Simulation summary

We ran r2SCAN+rVV10 on Cs2PaSe3 (Cmcm, orthorhombic) and found that its cell volume V is 980.6 Å³ and its number of atoms in the cell is 24. We ran r²SCAN on CsY2TlS4 (P-6m2) and found that its cell volume V (Z = 1) is 221.0 Å³. When AlIn3N4 (R3m, rhombohedral) is calculated with PET-OMat-S (machine-learned potential), the volume of the conventional unit cell (hexagonal axes) is 352.3 Å³, the number of formula units Z is 3 and the volume per atom is 14.68 Å³. When FeIr4Ni2Pd (Pm, monoclinic) is calculated with SevenNet-0 (machine-learned potential), the volume of the unit cell is 107.3 Å³, the number of formula units Z is 1 and the volume per atom is 13.41 Å³. When Se4TiZr (P2/m, monoclinic) is calculated with r2SCAN+D4, the cell volume is 145.3 Å³ and the number of formula units Z is 1. We ran r2SCAN+rVV10 on Br6K2PuRb (P21/c, monoclinic) and found that its unit cell volume (20 atoms) is 733.4 Å³. When Co5Cr2Mn (Cmmm, orthorhombic) is calculated with PBEsol, the volume of the conventional unit cell (16 atoms) is 162.9 Å³. We ran MACE-MPA-0 (machine-learned potential) on ditungsten nitride (P-31m, trigonal) and found that its unit cell volume (Z = 3) is 112.9 Å³.